DFT results

When F-43m indium phosphide (110) deposited on F-43m beryllium telluride (110) is calculated with r2SCAN+rVV10, the valence offset (film less substrate) is -0.19 eV. When In substituting for Zr (InZr) in HZO (HfZrO4) [Cmmm, no. 65] is calculated with DD-RSH-CAM (remark: further charges may be stable), the emission width at 300 K (electron capture at charge 0) is 0.76 eV. When Rb2PdBi2 [Cmcm] is calculated with r2SCAN+rVV10, the field gradient Vzz (Bi) is 55.6 ×10²¹ V/m², the field gradient's asymmetry (Bi) is 0.04, the quadrupole coupling size (Bi) is 568 MHz and the highest NQR line (Bi) is 94.6 MHz. We ran r2SCAN meta-GGA on CaPdP2O7 [Imma, no. 74] and found that its mean phonon frequency (Ca) is 190 cm-1, its mean phonon frequency (Pd) is 196 cm-1, its mean phonon frequency (P) is 629 cm-1 and its mean phonon frequency (O) is 528 cm-1. When CaRh3O4 [Pm-3n, no. 223] is calculated with r2SCAN meta-GGA, the reflectance (450 nm) is 28 %, the reflectance (550 nm) is 30 %, the reflectance (633 nm) is 31 % and the reflectance (650 nm) is 33 %. We ran r2SCAN+rVV10 on Na2SnGeBr6 [R3, no. 146] and found that its electrons per atom (filled shells, Br 4p) is 5.5 and its band centre from the valence band top (filled shells, Br 4p) is -2.39 eV. We ran r2SCAN meta-GGA on YPd4Al3 [R-3m] and found that its interband ε2 (0.5 eV) is 116, its interband ε2 (0.75 eV) is 59, its interband ε2 (1 eV) is 30, its interband ε2 (1.25 eV) is 25, its interband ε2 (1.5 eV) is 15 and its interband ε2 (2 eV) is 8.2. We ran r2SCAN meta-GGA on α-strontium aluminate (remark: signs depend on the cell's orientation) and found that its second-harmonic coefficient (d23) is -0.24 pm/V, its second-harmonic coefficient (d16) is 0.04 pm/V, its second-harmonic coefficient (d22) is 0.03 pm/V and its second-harmonic coefficient (d14) is 0.03 pm/V. We ran r2SCAN+U on PbZnCoF6 [P-31c, no. 163] and found that its magnetisation is 0.27 T. When N on O's site in Mg2SiO4 [P-3m1] (site 2d at 1/3 2/3 0.73) is calculated with r2SCAN with HSE06 band edges, the zero phonon line (electron capture at charge 0) is 3.89 eV. We ran r2SCAN+U on Ac3PuO7 [Cmcm] and found that its net magnetic moment is 0.27 μB per atom. We ran r2SCAN+rVV10 on Cs4SeF2 [Cmcm, no. 63] and found that its mean electron effective mass is 0.44 electron masses.